First-principles data

At the MACE-MPA-0 (machine-learned potential) level, the silver copper selenide AgCuSe2 in P21/c shows a unit-cell volume (Z = 2) of 170.3 Å³ and a volume per atom of 21.29 Å³.
According to r²SCAN, indium antimonide (InSb) in Cmcm has a unit-cell volume (Z = 12) of 690.0 Å³ and a volume per atom of 28.75 Å³.
At the PET-MAD-S 1.6 (machine-learned potential) level, Cd3F2BrCl3 in Fmm2 shows a unit-cell volume of 1004 Å³ and a number of formula units Z of 4.
At the r2SCAN+rVV10 level, CaTa2O5Cl2 in I4/mmm shows a unit-cell volume (20 atoms) of 336.6 Å³.
According to r²SCAN, the barium silver cadmium fluoride BaAgCd2F8 in P-1 has a unit-cell volume of 184.7 Å³, a number of formula units Z of 1 and a volume per atom of 15.39 Å³.
According to GGA-PBE, the platinum nickel germanide PtNiGe2 in Pmc21 has a unit-cell volume (8 atoms) of 122.4 Å³.
According to r²SCAN, Ga4S4TeSe in Imm2 has a unit-cell volume of 508.5 Å³, a number of formula units Z of 2 and a volume per atom of 25.42 Å³.
According to GGA-PBEsol, the tin cadmium selenide SnCd2Se3 in I4/mmm has a unit-cell volume (Z = 2) of 283.6 Å³.
According to HISS+SOC, SrCuSi in P63/mmc has a unit-cell volume of 137.4 Å³, a number of formula units Z of 2 and a volume per atom of 22.90 Å³.
At the GGA-PBEsol level, the molybdenum gallium carbide Mo3GaC2 in P63/mmc shows a unit-cell volume of 145.8 Å³, a number of atoms in the cell of 12 and a volume per atom of 12.15 Å³.
At the GGA-PBEsol level, LiIBr2 in R-3m shows a unit-cell volume (hexagonal axes, 12 atoms) of 363.6 Å³ and a volume per atom of 30.30 Å³.
According to DFT-LDA, GaAlAs2 in Pmn21 has a unit-cell volume of 178.1 Å³, a number of formula units Z of 2 and a volume per atom of 22.26 Å³.
At the vdW-DF3-opt2 level, the lanthanum gold germanide LaAu2Ge2 in I4/mmm shows a unit-cell volume of 209.2 Å³, a number of formula units Z of 2 and a volume per atom of 20.92 Å³.
At the GGA-PBE level, AgNi2Al in P3m1 shows a unit-cell volume of 54.53 Å³ and a number of formula units Z of 1.
At the GGA-PBEsol level, Cu3Au-type Ni3Sn shows a unit-cell volume (Z = 1) of 49.72 Å³ and a volume per atom of 12.43 Å³.
According to GGA-PBEsol, the scandium aluminum nitride ScAlN2 in P2/m has a unit-cell volume of 117.6 Å³, a number of formula units Z of 3 and a volume per atom of 9.801 Å³.